First-principles data

Within r2SCAN+rVV10, Br2 Hg1 O2 Ra2 (space group C2/m, No. 12) is found to have an electric field gradient (EFG) Vzz at bromine nuclei of -1.15 ×10²¹ V/m², an EFG asymmetry parameter η at the Br site of 0.73, a Br quadrupolar coupling magnitude of 8.61 MHz and a highest NQR transition frequency for Br of 4.68 MHz.
Ge1 Ni1 Si2 Sr1 (space group I4mm, No. 107) was studied in r2SCAN meta-GGA, where its electric field gradient (EFG) Vzz at silicon nuclei equals 5.48 ×10²¹ V/m² and its EFG asymmetry parameter η at the Si site equals 0.02.